First-principles data

According to r2SCAN shifted to the HSE06 gap, trigonal LaAl(PO4)2 (P-3) has a RI (long-wavelength limit) of 1.68, an electronic dielectric constant of 2.81, a refractive index n (λ = 589 nm) of 1.69, a long-wavelength Δn of 0.004, a Δn at 589 nm of 0.003 and a νd of 83.
According to DFT (r2SCAN), Fr2YbF4 (I4/mmm) has a reflectivity for light of wavelength 450 nm of 6 %, a reflectivity for light of wavelength 550 nm of 4 %, a reflectivity for light of wavelength 633 nm of 3 % and a reflectivity for light of wavelength 650 nm of 3 %.